Computed values

orthorhombic HfZr2TiS8 (C222) by SevenNet-l3i5 (machine-learned potential) => volume of the unit cell (24 atoms) 565.9 Å³, volume per atom 23.58 Å³
rhombohedral Ag5Sn (R32) by MACE-MPA-0 (machine-learned potential) => volume of the unit cell (hexagonal axes) 341.3 Å³, number of formula units Z 3
rhombohedral CsSbF6 (cesium hexafluoroantimonate) (R-3) by GGA-PBEsol => volume of the unit cell (hexagonal axes) 452.9 Å³, number of formula units Z 3, volume per atom 18.87 Å³
tetragonal InGaAl2N4 (I-4) by PET-OMat-S (machine-learned potential) => volume of the unit cell 193.7 Å³, number of formula units Z 2
zinc-blende gallium phosphide (F-43m) by B3LYP => volume of the unit cell 169.2 Å³, number of formula units Z 4, volume per atom 21.15 Å³
Hf2WTiO8 (Cmm2) by GGA-PBEsol => volume of the unit cell 278.8 Å³, number of formula units Z 2
hexagonal YIrP (P-6m2) by GGA-PBEsol => volume of the unit cell (3 atoms) 55.15 Å³
tetragonal Co2Ni2PdZn5 (P4/mmm) by r²SCAN => volume of the unit cell (Z = 1) 123.1 Å³